First-principles data

Cs2Co3(N3)8 [P2_1/c, monoclinic] was studied in r2SCAN, where its TN equals 65 K, its MFA critical temperature Tc equals 153 K, its Curie–Weiss temperature equals 56 K, its energy span of the magnon dispersion equals 41 meV and its speed of the fastest magnons equals 5.7 km/s.

Sr4ScMoO8 [P2/m] was studied in r²SCAN+U, where its TN equals 6.8 K, its MFA critical temperature Tc equals 9.2 K, its Curie–Weiss temperature equals 1.8 K, its energy span of the magnon dispersion equals 6.7 meV, its speed of the fastest magnons equals 2.0 km/s and its velocity of the slowest spin waves equals 1.2 km/s.

Within r2SCAN, half-Heusler GdNiSb is found to have a TN of 16 K, a MFA critical temperature Tc of 21 K, a Curie–Weiss temperature of -14 K, an energy span of the magnon dispersion of 1.6 meV and a speed of the fastest magnons of 0.81 km/s.

Within r2SCAN, Na2AgTcF8 [Cmmm] is found to have a TN of 48 K, a MFA critical temperature Tc of 365 K, a Curie–Weiss temperature of -296 K, an energy span of the magnon dispersion of 177 meV and a speed of the fastest magnons of 12 km/s.

Within r²SCAN+U, Co(SO4)F [P-1, triclinic] is found to have a TN of 125 K, a MFA critical temperature Tc of 237 K, a Curie–Weiss temperature of -241 K, an energy span of the magnon dispersion of 31 meV, a speed of the fastest magnons of 15 km/s and a velocity of the slowest spin waves of 6.5 km/s.

K2RuO3(OH)2 [P212121] was studied in r2SCAN, where its TN equals 4.4 K, its MFA critical temperature Tc equals 6.0 K, its Curie–Weiss temperature equals -0.53 K, its energy span of the magnon dispersion equals 2.2 meV and its speed of the fastest magnons equals 0.58 km/s.

Li2Mn3TeO8 [C2/c, monoclinic] was studied in r²SCAN+U, where its TN equals 90 K, its MFA critical temperature Tc equals 171 K, its Curie–Weiss temperature equals -20 K, its energy span of the magnon dispersion equals 40 meV, its speed of the fastest magnons equals 4.1 km/s and its velocity of the slowest spin waves equals 1.7 km/s.

ZnFe4F12 [C2/m, monoclinic] was studied in r²SCAN+U, where its TN equals 201 K, its MFA critical temperature Tc equals 307 K, its Curie–Weiss temperature equals -315 K, its energy span of the magnon dispersion equals 38 meV, its speed of the fastest magnons equals 13 km/s and its velocity of the slowest spin waves equals 8.6 km/s.

Within r²SCAN+U+rVV10, K2WBr4Cl2 [C2/m, monoclinic] is found to have a TN of 5.4 K, a MFA critical temperature Tc of 13 K and a Curie–Weiss temperature of -11 K.

EuHg3 [P6_3/mmc, hexagonal] was studied in r²SCAN+U, where its TN equals 43 K, its MFA critical temperature Tc equals 56 K and its energy span of the magnon dispersion equals 5.6 meV.

BaAg2CrS4 [I-42m] was studied in r2SCAN, where its TN equals 21 K, its MFA critical temperature Tc equals 28 K, its Curie–Weiss temperature equals -22 K, its energy span of the magnon dispersion equals 7.8 meV and its speed of the fastest magnons equals 4.0 km/s.

Within r2SCAN, LiRh [P-6m2, hexagonal] is found to have a TN of 162 K, a MFA critical temperature Tc of 214 K, a Curie–Weiss temperature of 196 K, an energy span of the magnon dispersion of 459 meV, a speed of the fastest magnons of 27 km/s and a velocity of the slowest spin waves of 8.5 km/s.